DFT results

The (010) surface of Pb4SnSe2Te3 in Imm2 (6.3 Å film) was studied in r2SCAN+rVV10, where its surface electron affinity (EA) equals 3.16 eV.